Calculated properties

orthorhombic Ca2ZnSi3 [Imm2] was studied in r2SCAN, where its total magnetic moment per formula unit equals 0.00 μB.
Within r2SCAN+rVV10, MgScCo4 [F-43m] is found to have a total magnetic moment per formula unit of 5.62 μB.
Within r2SCAN+U, spinel MnFe2O4 [Fd-3m] is found to have a total magnetic moment per formula unit of 5.00 μB.
Within BLYP, tetragonal CeRu2Si2 [I4/mmm] is found to have a total magnetic moment per formula unit of 0.83 μB.
Within r2SCAN+rVV10, orthorhombic PbVO3Br [Pca21] is found to have a total magnetic moment per formula unit of 0.00 μB.
orthorhombic Ti7Sn16GeO32 [I222] was studied in r2SCANh, where its total magnetic moment per formula unit equals 0.00 μB.
Within HSE06, orthorhombic BaLa3MgAlO8 [Pmc21] is found to have a total magnetic moment per formula unit of 0.00 μB.
BaGa4O7 [C2/c] was studied in r2SCAN, where its total magnetic moment per formula unit equals 0.00 μB.
Within r2SCAN+U, tetragonal Fr3VOF5 [I4mm] is found to have a total magnetic moment per formula unit of 1.0 μB.
triclinic RuMo2Te4 [P-1] was studied in r2SCAN+rVV10, where its total magnetic moment per formula unit equals 0.00 μB.
Within r2SCAN, hexagonal Ta2Ir [P63/mmc] is found to have a total magnetic moment per formula unit of 0.00 μB.
orthorhombic Ba2Fe2O5 [Imma] was studied in r2SCAN+U, where its total magnetic moment per formula unit equals 0.00 μB.
monoclinic Co2F3 [C2/c] was studied in r2SCAN+U (remark: the magnetic order is undecided), where its total magnetic moment per formula unit equals 0.00 μB.
Within r2SCAN, hexagonal SmPdIn [P-62m] (remark: 4f moments left out) is found to have a total magnetic moment per formula unit of 0.00 μB.
Pd2HfTaSe6 [C2/m] was studied in r2SCAN+rVV10, where its total magnetic moment per formula unit equals 0.00 μB.
orthorhombic MoFe2Ge3 [Pmc21] was studied in r2SCAN, where its total magnetic moment per formula unit equals 4.34 μB.
La3Ga3Al2SnO14 [P321] was studied in r2SCANh, where its total magnetic moment per formula unit equals 0.00 μB.
Within r2SCAN, YRuSiH [P4/nmm] is found to have a total magnetic moment per formula unit of 0.00 μB.
Within r2SCAN, Sc6Ni7Ga16 [Fm-3m] is found to have a total magnetic moment per formula unit of 0.00 μB.
rhombohedral Ti6Be2C7 [R-3m] was studied in r2SCAN, where its total magnetic moment per formula unit equals 0.00 μB.
Within HSE06, tetragonal Fe4Pd5 [I4/mmm] (remark: doubtful: it relaxed to a cell whose proportions differ from the given one's by over 8%) is found to have a total magnetic moment per formula unit of 15.43 μB.
Within r2SCAN+rVV10, tetragonal CsFeNbO4 [I-4] is found to have a total magnetic moment per formula unit of 0.00 μB.
Within LAK, B2 CoFe is found to have a total magnetic moment per formula unit of 4.83 μB.
monoclinic Ga2TaO3 [P21/m] was studied in r2SCAN, where its total magnetic moment per formula unit equals 0.00 μB.